Calculations on a cubic IrP$_{3}$(110)/cubic Si(110) stack, fit 2 with r2SCAN+rVV10 with HSE06 band edges yield a valence band step from the substrate to the film of 0.908 eV and a conduction band step from the substrate to the film of 0.488 eV. With r2SCAN+rVV10 with HSE06 band edges, we obtain for a cubic AgBr(100)/cubic InP(110) stack a valence band step from the substrate to the film of -0.769 eV and a conduction band step from the substrate to the film of -0.207 eV. Calculations on RbYS2(0001) grown on Ag2BaSnSe4(010) with r2SCAN+rVV10 with HSE06 band edges yield a valence band step from the substrate to the film of 0.600 eV and a conduction band step from the substrate to the film of 2.95 eV. Calculations on a scheelite-type CaWO$_{4}$(101)/orthorhombic BaCO$_{3}$(001) stack, fit 2 with r2SCAN+rVV10 with HSE06 band edges yield a valence band step from the substrate to the film of -0.182 eV and a conduction band step from the substrate to the film of -0.866 eV. Calculations on R-3m GeSb2Te4(0001) on P63mc CdSe(10-10) with r2SCAN+rVV10 with HSE06 band edges yield a valence band step from the substrate to the film of 0.944 eV. Calculations on a hexagonal CdSe(10-10)/monoclinic SrSiO$_{3}$(10-1) stack with r2SCAN+rVV10 with HSE06 band edges yield a valence band step from the substrate to the film of 2.23 eV and a conduction band step from the substrate to the film of -2.77 eV. With r2SCAN+rVV10 with HSE06 band edges, we obtain for an orthorhombic Zn$_{2}$SnO$_{4}$(010) [spinel (110)]/cuprite Cu$_{2}$O(110) stack a valence band step from the substrate to the film of -1.55 eV and a conduction band step from the substrate to the film of -0.68 eV. With r2SCAN+rVV10 with HSE06 band edges, we obtain for a monoclinic SrBi$_{2}$O$_{4}$(100)/orthorhombic Au$_{2}$O$_{3}$(010) stack a valence band step from the substrate to the film of -0.621 eV and a conduction band step from the substrate to the film of 0.412 eV. Calculations on a hexagonal Na$_{3}$Sb(10-10)/cubic BeS(110) stack with r2SCAN+rVV10 with HSE06 band edges yield a valence band step from the substrate to the film of 2.74 eV and a conduction band step from the substrate to the film of -0.446 eV. With r2SCAN+rVV10 with HSE06 band edges, we obtain for a rhombohedral NaLuS$_{2}$(10-14)/tetragonal In$_{2}$S$_{3}$(001) stack a valence band step from the substrate to the film of 0.13 eV and a conduction band step from the substrate to the film of 1.44 eV. With r2SCAN+rVV10 with HSE06 band edges, we obtain for an orthorhombic Pb$_{3}$O$_{4}$(100)/α-CaF$_{2}$(111) stack a valence band step from the substrate to the film of 3.42 eV and a conduction band step from the substrate to the film of -4.33 eV. Calculations on an ε-GaSe(0001)/cubic SrN$_{2}$O$_{6}$(111) stack with r2SCAN+rVV10 with HSE06 band edges yield a valence band step from the substrate to the film of 4.47 eV and a conduction band step from the substrate to the film of 0.470 eV. With r2SCAN+rVV10 with HSE06 band edges, we obtain for a cubic BaSnO$_{3}$(100)/cubic BaZrO$_{3}$(100) stack a valence band step from the substrate to the film of -0.253 eV and a conduction band step from the substrate to the film of -2.35 eV. With r2SCAN+rVV10 with HSE06 band edges, we obtain for a benitoite-type BaTiSi$_{3}$O$_{9}$(11-20)/orthorhombic SiS$_{2}$(100) stack a valence band step from the substrate to the film of -2.49 eV and a conduction band step from the substrate to the film of -1.30 eV. Calculations on an orthorhombic SrCaGe(101)/tetragonal Ca$_{2}$ZnN$_{2}$(110) stack with r2SCAN+rVV10 with HSE06 band edges yield a valence band step from the substrate to the film of 0.20 eV and a conduction band step from the substrate to the film of -0.54 eV. With r2SCAN+rVV10 with HSE06 band edges, we obtain for R-3m Ba3P2O8(0001) on Fm-3m BaO(100) a valence band step from the substrate to the film of -1.62 eV and a conduction band step from the substrate to the film of 2.21 eV.